Formula, Space group, Method, Result
trigonal Tl3Mn2PdCl9 (thallium manganese palladium chloride), "P-3m1, No. 164", r2SCAN+U+rVV10, ⟨q_Bader⟩(Tl) 0.81 e; ⟨q_Bader⟩(Mn) 1.47 e; ⟨q_Bader⟩(Pd) 0.85 e; ⟨q_Bader⟩(Cl) -0.69 e
tetragonal K3CuO2 (potassium copper oxide), "P41212, No. 92", r2SCAN, ⟨q_Bader⟩(K) 0.79 e; ⟨q_Bader⟩(Cu) 0.33 e; ⟨q_Bader⟩(O) -1.35 e